First-principles data

DFT (r2SCAN) run on V2CrB6 in P6/mmm finished: volume = 7.8 Å³ per atom
r2SCAN+rVV10 run on Zn2P2Se6 in #148 finished: shear modulus = 18.2 GPa, Young's modulus = 46.0 GPa, Poisson ratio = 0.26, density = 4.86 g/cm³, hydrostatic bulk modulus = 25.4 GPa, universal anisotropy index = 4.0
DFT (r2SCAN) run on Sr2Au4ZnAl3 in #115 finished: permittivity at 633 nm (ε1) = -12, permittivity at 633 nm (ε2) = 15
DFT (r2SCAN) run on LiYb2F7 in #35 finished: electron mass (along c) = 12 m_e
DFT (r2SCAN) run on K2Ca3Br8 in C2/m finished: r2SCAN gap without the coupling = 5.33 eV
r2SCAN with HSE06 band edges run on Os on InP(110) (remark: this method failed a lab check: a barrier's change between two contacts on one III–V crystal; this method failed a lab check: a barrier's change between two nitrides or other such compounds on Si or Ge) finished: electron barrier = -0.134 eV, hole barrier = 1.47 eV
r2SCAN+U shifted to the HSE06 gap run on Bi2Fe2Al2O9 in #55 finished: refractive index at long wavelengths = 2.05, electronic permittivity = 4.21, refractive index at 589 nm = 2.12, birefringence at long wavelengths = 0.014, birefringence at 589 nm = 0.016, Abbe number = 22
HSE06, on the structure from r2SCAN+U run on Sr2CuO3 in Immm finished: electronic permittivity = 4.18